DFT results

DFT-r2SCAN gives Ca2Rh2In3 in C2/m a ΔEf of -0.62 eV/atom.

DFT-r2SCAN predicts that tetragonal AgZnGaS3 in I-42d has a ΔEf of -0.73 eV/atom.

DFT-r2SCAN predicts that cubic Cu7Ag in Fm-3m has a ΔEf of 0.07 eV/atom.

DFT-r2SCAN predicts that hexagonal TaNbC2 in P6_3/mmc (NM calculation) has a ΔEf of -0.62 eV/atom.

r2SCAN+rVV10 predicts that monoclinic Y6As2PTe3 in C2/m has a ΔEf of -1.79 eV/atom.

DFT-PBEsol gives rhombohedral C7Si9 in R3m a ΔEf of 0.46 eV/atom.

DFT-HSE06 predicts that BaSr2O2(O2) in I4/mmm has a ΔEf of -2.35 eV/atom.

r2SCAN+U gives Ba2Cu5F14 in C2/c a ΔEf of -2.57 eV/atom.

DFT-r2SCAN predicts that trigonal Li5MgHf18N24 in P-3m1 has a ΔEf of -1.80 eV/atom.

DFT-HSE06 predicts that rhombohedral MgLa2HfO6 in R-3 (remark: doubtful: it includes the strain energy of another functional's geometry) has a ΔEf of -3.43 eV/atom.

WC predicts that trigonal KNaTiF6 in P312 has a ΔEf of -3.23 eV/atom.

revPBE gives hexagonal Sc5Ge3 in P6_3/mcm a ΔEf of -0.82 eV/atom.

DFT-r2SCAN predicts that monoclinic Fe2Ir in C2/m has a ΔEf of -0.10 eV/atom.

PET-OMAD-S (machine-learned potential) predicts that monoclinic Zr2TiSnS6Se2 in Cm (remark: doubtful: it includes the strain energy of another functional's geometry) has a ΔEf of -1.17 eV/atom.

DFT-r2SCAN predicts that LaIrGe3 in I4mm has a ΔEf of -0.77 eV/atom.

DFT-r2SCAN gives a random solid solution of BaZr0.5Bi0.5O3 in Pm-3m a ΔEf of -2.77 eV/atom.